DFT results

Ag2MgSnS4 (space group P-42m), Sn on Mg's site by DD-RSH-CAM (remark: further charges may be stable) → transition level above valence band (+2/+1) 1.22 eV, transition level below conduction band (+2/+1) 0.93 eV, transition level above valence band (+1/0) 1.27 eV, transition level below conduction band (+1/0) 0.89 eV